When Ca4BiTe2Br [I4/mmm, #139] is calculated with r²SCAN (remark: doubtful), the electron effective mass m* is 0.38 m0.

We ran r²SCAN on Ba2Nb2O7 [C2/m, #12] and found that its electron effective mass m* is 0.82 m0.

We ran r²SCAN on LuSc2InGaN5 [Imm2, #44] and found that its electron effective mass m* is 0.77 m0.

We ran r2SCAN+U+rVV10 on K2MnGeBr6 [R-3] and found that its electron effective mass m* is 0.58 m0.

When CaMgPH [P4/nmm] is calculated with r²SCAN, the electron effective mass m* is 0.41 m0.

We ran r2SCAN+U on Li4Cu3FeO8 [R-3m, #166] and found that its electron effective mass m* is 1.50 m0.

When Lu3GaC2F4 [Cm] is calculated with r²SCAN, the electron effective mass m* is 1.02 m0.

When Fr3TcO3 [P2_1/m, #11] is calculated with r2SCAN+rVV10, the electron effective mass m* is 0.66 m0.